Calculations on Ni<sub>7</sub>Ti [P-6m2] with DFT-r2SCAN yield a magnetic moment per atom of 0.30 μB/atom.

With DFT-HSE06, we obtain for Ga<sub>2</sub>Fe<sub>2</sub>Se<sub>5</sub> [P-3m1] (remark: not the ground state) a magnetic moment per atom of 0.89 μB/atom.

Calculations on ordered Mg<sub>0.5</sub>Cd<sub>0.5</sub>S [P-4m2] with DFT-r2SCAN yield a magnetic moment per atom of 0.00 μB/atom.

Calculations on ZnAg<sub>3</sub>Y<sub>4</sub> [Pmm2] with DFT-r2SCAN yield a magnetic moment per atom of 0.03 μB/atom.